{"compound": "PtSiV₆", "space_group": "Pm3̄", "method": "r2SCAN", "bulk modulus B [GPa]": 222}